Computed values

DFT-r2SCAN gives rock-salt CaO (Fm-3m) a Fröhlich coupling α of the electrons of 2.31, a binding of the electrons' large polaron of 167.3 meV, a mass of the electrons' large polaron of 0.939 mₑ, a Fröhlich coupling α of the holes of 3.44, a binding of the holes' large polaron of 253.3 meV and a mass of the holes' large polaron of 3.174 mₑ.